Task: estimate the CCSD(T) embedded in RPA+ result for Al diffusing interstitially in diamond-cubic carbon (q = +1).
Answer: migration barrier (in all three dimensions) 0.51 eV

Q: What does r2SCAN give for Cr diffusing interstitially in garnet Y3Al5O12 (Ia-3d) (q = +3, unpaired electrons: 3)?
A: The migration barrier (in all three dimensions) is 1.42 eV.

Q: What does r2SCAN on a learned potential's paths give for Sr migration by the vacancy mechanism in Sr2AlNbO6 (Fm-3m) (charge: 2, path: the easiest)?
A: The migration barrier is 4.34 eV.

Task: estimate the HSE06 result for Ga diffusing interstitially in 3C-carborundum (q = +3) (remark: this method missed its lab check).
Answer: migration barrier (in all three dimensions) 2.81 eV

Q: What does r2SCAN on a learned potential's paths give for migration of the Cu vacancy in orthorhombic CZSiS (ion charge: 1, path: the easiest)?
A: The migration barrier is 0.91 eV.

Task: estimate the RPA+ on r2SCAN's orbitals result for Ca migration by the interstitial mechanism in AlAs (zinc-blende, charge +2).
Answer: migration barrier (in all three dimensions) 1.56 eV

Q: What does r2SCAN give for Al migration by the vacancy mechanism in GeO2 (P42/mnm) (rutile, on Ge's site, paired with a vacancy of Ge, charge -5) (remark: The guest and the vacancy have formal charges of one sign, so they may repel, and be kept together only by the definition)?
A: The migration barrier (along [1 -1 0]) is 2.67 eV, the top of the highest hop in which the guest moves is 2.08 eV and the upper bound on the migration barrier (in all three dimensions) is 2.98 eV.

Q: What does HSE06 give for H diffusing interstitially in wurtzite beryllia (q = +1) (remark: this method missed its lab check)?
A: The migration barrier (within the (0 0 1) plane) is 0.77 eV.